Computed values

TiPtSi (space group Pnma), electrons
functional: r²SCAN + spin-orbit coupling
remark: The undoped crystal's own electrons and holes change the coefficient by 10 μV/K or more up to 10²⁰ per cm³ at 300 K, up to 10²¹ at 600 K and up to 10²¹ at 900 K, and the second set's often at heavier doping and lower temperature too. Those values, of which some even have their sign reversed, hang on the overlap, and on giving electrons and holes the same relaxation time. HSE06 gives these bands no gap
Seebeck coefficient (1e+18 cm⁻³ doping, 900 K): 3 μV/K
Seebeck coefficient (1e+19 cm⁻³ doping, 900 K): 3 μV/K
Seebeck coefficient (1e+20 cm⁻³ doping, 900 K): -1 μV/K
Seebeck coefficient (1e+21 cm⁻³ doping, 900 K): -38 μV/K

yttrium titanium molybdenum oxide Y2TiMoO8 (space group I-4, tetragonal), mobile electrons
functional: HSE06 + spin-orbit coupling
Seebeck coefficient (1e+18 cm⁻³ doping, 900 K): -791 μV/K
Seebeck coefficient (1e+19 cm⁻³ doping, 900 K): -592 μV/K
Seebeck coefficient (1e+20 cm⁻³ doping, 900 K): -394 μV/K
Seebeck coefficient (1e+21 cm⁻³ doping, 900 K): -196 μV/K

GeSb4S7 (space group P21/m, monoclinic), mobile electrons
functional: r²SCAN + spin-orbit coupling
Seebeck coefficient (1e+18 cm⁻³ doping, 900 K): -588 μV/K
Seebeck coefficient (1e+19 cm⁻³ doping, 900 K): -394 μV/K
Seebeck coefficient (1e+20 cm⁻³ doping, 900 K): -204 μV/K
Seebeck coefficient (1e+21 cm⁻³ doping, 900 K): -69 μV/K

barium mercury sulfide BaHgS2 (space group Pmc21, orthorhombic), mobile electrons
functional: r²SCAN + spin-orbit coupling
Seebeck coefficient (1e+18 cm⁻³ doping, 900 K): -528 μV/K
Seebeck coefficient (1e+19 cm⁻³ doping, 900 K): -332 μV/K
Seebeck coefficient (1e+20 cm⁻³ doping, 900 K): -152 μV/K

CrVO4-type indium phosphate (space group Cmcm, orthorhombic), holes in the valence band
functional: r²SCAN + spin-orbit coupling
Seebeck coefficient (1e+18 cm⁻³ doping, 900 K): 741 μV/K
Seebeck coefficient (1e+19 cm⁻³ doping, 900 K): 543 μV/K
Seebeck coefficient (1e+20 cm⁻³ doping, 900 K): 348 μV/K
Seebeck coefficient (1e+21 cm⁻³ doping, 900 K): 178 μV/K

rhenium phosphide ReP3 (space group Pnma, orthorhombic), mobile electrons
functional: r²SCAN + spin-orbit coupling
remark: The undoped crystal's own electrons and holes change the coefficient by 10 μV/K or more up to 10¹⁹ per cm³ at 300 K, up to 10²⁰ at 600 K and up to 10²⁰ at 900 K, and the second set's often at heavier doping and lower temperature too. Those values hang on the gap, and on giving electrons and holes the same relaxation time. r2SCAN usually makes a gap too narrow
Seebeck coefficient (1e+18 cm⁻³ doping, 900 K): -53 μV/K
Seebeck coefficient (1e+19 cm⁻³ doping, 900 K): -66 μV/K
Seebeck coefficient (1e+20 cm⁻³ doping, 900 K): -174 μV/K
Seebeck coefficient (1e+21 cm⁻³ doping, 900 K): -179 μV/K

magnesium mercury selenide MgHgSe2 (space group Pmn21, orthorhombic), mobile electrons
functional: r²SCAN + spin-orbit coupling
Seebeck coefficient (1e+18 cm⁻³ doping, 900 K): -379 μV/K
Seebeck coefficient (1e+19 cm⁻³ doping, 900 K): -200 μV/K
Seebeck coefficient (1e+20 cm⁻³ doping, 900 K): -73 μV/K

ZrTi2N4 (space group Cmcm), electrons
functional: HSE06 + spin-orbit coupling
Seebeck coefficient (1e+18 cm⁻³ doping, 900 K): -7 μV/K
Seebeck coefficient (1e+19 cm⁻³ doping, 900 K): -9 μV/K
Seebeck coefficient (1e+20 cm⁻³ doping, 900 K): -31 μV/K
Seebeck coefficient (1e+21 cm⁻³ doping, 900 K): -51 μV/K

ScYO2Te (space group P21/m, monoclinic), mobile electrons
functional: r²SCAN + spin-orbit coupling
Seebeck coefficient (1e+18 cm⁻³ doping, 900 K): -680 μV/K
Seebeck coefficient (1e+19 cm⁻³ doping, 900 K): -483 μV/K
Seebeck coefficient (1e+20 cm⁻³ doping, 900 K): -289 μV/K
Seebeck coefficient (1e+21 cm⁻³ doping, 900 K): -127 μV/K

magnesium mercury sulfide MgHg2S3 (space group Cmc21, orthorhombic), mobile electrons
functional: r²SCAN + spin-orbit coupling
Seebeck coefficient (1e+18 cm⁻³ doping, 900 K): -410 μV/K
Seebeck coefficient (1e+19 cm⁻³ doping, 900 K): -221 μV/K
Seebeck coefficient (1e+20 cm⁻³ doping, 900 K): -82 μV/K

Ca4PNSe (space group Cmcm, orthorhombic), holes in the valence band
functional: r²SCAN + spin-orbit coupling
Seebeck coefficient (1e+18 cm⁻³ doping, 900 K): 640 μV/K
Seebeck coefficient (1e+19 cm⁻³ doping, 900 K): 448 μV/K
Seebeck coefficient (1e+20 cm⁻³ doping, 900 K): 258 μV/K
Seebeck coefficient (1e+21 cm⁻³ doping, 900 K): 107 μV/K

Ca2HfSnO6 (space group P21/c), electrons
functional: r²SCAN + spin-orbit coupling
Seebeck coefficient (1e+18 cm⁻³ doping, 900 K): -687 μV/K
Seebeck coefficient (1e+19 cm⁻³ doping, 900 K): -489 μV/K
Seebeck coefficient (1e+20 cm⁻³ doping, 900 K): -296 μV/K
Seebeck coefficient (1e+21 cm⁻³ doping, 900 K): -129 μV/K